Simulation summary

LuAlH6 [Fm-3m] / SevenNet-0 (machine-learned potential) / cell volume (Z = 4): 429.4 Å³
PdTe2 [P-3m1] / AM05 / cell volume: 72.23 Å³ / number of formula units Z: 1
K2Cd2MnS4 [C2/c] / r²SCAN / cell volume (Z = 4): 925.6 Å³ / volume per atom: 25.71 Å³
RuCd2 [P4/mmm, No. 123] / r²SCAN / cell volume (Z = 1): 63.35 Å³ / volume per atom: 21.12 Å³